Simulation summary

phosphorene monolayer/NiSi₂ (111) / r²SCAN+rVV10 (remark: the sheet didn't stay whole) / work of separation without relaxation 0.744 J/m^2 / interlayer distance 2.546 Å / work function Φ of the contact 4.569 eV / vacuum level (VL) shift due to the added sheet -0.015 eV
arsenene monolayer/Ru (0001) / r²SCAN+rVV10 (remark: the sheet didn't stay whole) / work of separation without relaxation 2.05 J/m^2 / interlayer distance 2.28 Å / work function Φ of the contact 5.15 eV / vacuum level (VL) shift due to the added sheet -0.559 eV
monolayer MoSe2 on TiS2 / r²SCAN+rVV10 / work of separation without relaxation 0.299 J/m^2 / interlayer distance 3.32 Å / work function Φ of the contact 5.94 eV / vacuum level (VL) shift due to the added sheet -0.400 eV
MoTe₂ monolayer/TiC (100) / r²SCAN+rVV10 / work of separation without relaxation 0.595 J/m^2 / interlayer distance 3.05 Å / work function Φ of the contact 4.64 eV / vacuum level (VL) shift due to the added sheet -0.369 eV
monolayer HfSe2 on VS2 / r²SCAN+rVV10 / work of separation without relaxation 0.274 J/m^2 / interlayer distance 3.318 Å / work function Φ of the contact 5.685 eV / vacuum level (VL) shift due to the added sheet -0.150 eV
MoS₂ monolayer/Mg (101̄0) / r²SCAN+rVV10 / work of separation without relaxation 0.649 J/m^2 / interlayer distance 2.36 Å / work function Φ of the contact 3.77 eV
MoSe₂ monolayer/Zn (0001) / r²SCAN+rVV10 / work of separation without relaxation 0.447 J/m^2 / interlayer distance 3.213 Å / work function Φ of the contact 4.309 eV / vacuum level (VL) shift due to the added sheet 0.126 eV
Bi₂Se₃ monolayer/VS₂ / r²SCAN+rVV10 / work of separation without relaxation 0.273 J/m^2 / interlayer distance 3.24 Å / work function Φ of the contact 5.66 eV
monolayer MoSSe (S side down) on VS2 / r²SCAN+rVV10 / work of separation without relaxation 0.343 J/m^2 / interlayer distance 3.13 Å / work function Φ of the contact 5.69 eV / vacuum level (VL) shift due to the added sheet -0.881 eV
monolayer α-In2Se3 (octahedral In down) on Mo(110) / r²SCAN+rVV10 (remark: the sheet didn't stay whole) / work of separation without relaxation 5.022 J/m^2 / interlayer distance 1.957 Å / work function Φ of the contact 4.674 eV / vacuum level (VL) shift due to the added sheet -0.285 eV
PtTe₂ monolayer/CoSi₂ (111) / r²SCAN+rVV10 / work of separation without relaxation 0.887 J/m^2 / interlayer distance 2.393 Å / work function Φ of the contact 5.284 eV / vacuum level (VL) shift due to the added sheet -0.663 eV
phosphorene monolayer/Os (101̄0) / r²SCAN+rVV10 (remark: the sheet didn't stay whole) / work of separation without relaxation 5.13 J/m^2 / interlayer distance 1.77 Å / work function Φ of the contact 5.21 eV / vacuum level (VL) shift due to the added sheet -0.461 eV
monolayer MoTe2 on ZrC(100) / r²SCAN+rVV10 / work of separation without relaxation 0.515 J/m^2 / interlayer distance 3.31 Å / work function Φ of the contact 4.01 eV / vacuum level (VL) shift due to the added sheet 0.0412 eV
SnSe monolayer/Mo (111) / r²SCAN+rVV10 (remark: the sheet didn't stay whole) / work of separation without relaxation 3.952 J/m^2 / interlayer distance 1.633 Å / work function Φ of the contact 4.101 eV / vacuum level (VL) shift due to the added sheet 0.500 eV
ZrSe₂ monolayer/Ag (100) / r²SCAN+rVV10 / work of separation without relaxation 0.853 J/m^2 / interlayer distance 2.535 Å / work function Φ of the contact 4.336 eV
PtSe₂ monolayer/W (110) / r²SCAN+rVV10 (remark: the sheet didn't stay whole) / work of separation without relaxation 2.099 J/m^2 / interlayer distance 2.332 Å / work function Φ of the contact 4.979 eV / vacuum level (VL) shift due to the added sheet 0.026 eV